DFT results

Q: What does r²SCAN give for RhCuTl2F6 (Fm-3m)?
A: The mean Bader effective charge Q_B of Tl is 0.90 e, the mean Bader effective charge Q_B of Cu is 1.09 e, the mean Bader effective charge Q_B of Rh is 1.48 e and the mean Bader effective charge Q_B of F is -0.73 e.

Task: estimate the r²SCAN result for CoTl3K3O8 (R-3m).
Answer: energy above the ground-state hull 71 meV/atom, E_coh 3.54 eV/atom, ρ 6.52 g cm⁻³ and formation energy with SOC -1.107 eV/atom

Q: What does GGA-PBEsol give for AuTa8(110) surface (I4/mmm) (20.4 Å thick layer)?
A: The DOS within ~0.2 eV of E_F is 0.907 states/eV per atom.

Q: What does r²SCAN give for Mo6GeSi (Pm-3)?
A: The bulk modulus is 259 GPa.

Q: What does r²SCAN+rVV10 with HSE06 band edges give for Fd-3m Ge(110) on P63/mmc InGaO3(11-20)?
A: The band offset VBM(Ge) − VBM(InGaO3) is 3.26 eV and the band offset CBM(Ge) − CBM(InGaO3) is 0.630 eV.

Task: estimate the r²SCAN result for Cr3Ta2Ge (R-3m).
Answer: average interband contribution to Im(ε) in the 800–2500 nm range 49

Q: What does r²SCAN give for Pt5Ca2Si3 (Ibam)?
A: The DOS at E_F with SOC is 0.50 per eV per atom and the E_coh with spin-orbit coupling is 5.37 eV/atom.

Q: What does SevenNet-l3i5+D3(BJ) (machine-learned potential) give for the Sn_Bi defect (site 2 of 2) in Bi2Ag2O2SSe (P4mm) (1 out of 8)?
A: The ΔE_sub is 0.01 eV.

Task: estimate the HSE result for Al3S4 (Fd-3m) (remark: doubtful: it includes the strain energy of another functional's geometry).
Answer: formation energy -1.01 eV/atom

Task: estimate the HSE06 + spin-orbit coupling result for In5As3S3 (Pmm2).
Answer: intrinsic carrier concentration n_i at T = 600 K 9e+14 cm^-3 and intrinsic carrier concentration n_i at T = 900 K 3.9e+16 cm^-3

Q: What does r²SCAN give for Mg7H4As6O24 (P-1)?
A: The C24 is -0.1 GPa, the C25 is 1.0 GPa, the C26 is 2.5 GPa, the C34 is -2.0 GPa, the C35 is -8.8 GPa and the C36 is -0.7 GPa.

Task: estimate the r²SCAN+U result for V4O3F9 (P1).
Answer: effective density of states in the valence band at 300 K 5.5e+20 cm^-3, E(VB) − E(VB−1) in the spin channel of the valence-band maximum 0.01 eV and energy separation between the spin-up and spin-down valence-band maxima 2.47 eV